Simulation summary

At the r2SCAN with HSE06 band edges level, Mg on La's site in BaLa2PtO5 (P4/mbm) (in the growth that favours it most) (remark: further charges may be stable) shows a formation energy (EF = Eg/2) of 0.67 eV.
At the r2SCAN+U level, barium gadolinium iron oxide (BaGdFe2O5) (Pmma, No. 51) shows an effective electron mass in the c direction of 0.69 m0, an a-axis electron effective mass of 1.4 m0 and an effective electron mass in the b direction of 2.7 m0.
At the MACE-MPA-0 (machine-learned potential) level, CdPbSSe (Cm, No. 8) shows a ΔEf of -0.5 eV per atom.
At the r2SCAN level, calcium manganese carbide (CaMnC) (P4_2/nnm, No. 134) shows a crystal density of 3.39 g cm⁻³, a formation energy ΔEcp relative to the most competing phases of 203 meV atom⁻¹, a cohesive energy of 4.26 eV per atom and a D(EF) of 0.37 per eV per atom.
At the r2SCAN level, magnesium nickel boride (MgNi4B) (P6/mmm, No. 191) shows a volume-normalised absorption cross-section of a small spherical particle in water over 400–700 nm of 19 μm²/μm³ and a volume-normalised absorption cross-section of a small spherical particle in water over 700–1350 nm of 5.1 μm²/μm³.
At the rVV10 level, LuHCl (R-3m, No. 166) shows a minimum optical phonon frequency ω_min at the Γ point (imaginary modes negative) of 63.05 1/cm.
According to LDA, Sc2AlHg intermetallic (Fm-3m, No. 225) (at the lattice parameters of Sc2AlIn) has a minimum optical phonon frequency ω_min at the Γ point (imaginary modes negative) of 110.4 1/cm.
At the r2SCAN level, praseodymium cobalt boride (Pr2Co7B3) (P6/mmm, No. 191) shows an energy above the convex hull of 96 meV atom⁻¹, a crystal density of 8.32 g cm⁻³ and a net moment of the non-4f electrons of 5.36 μB per formula unit.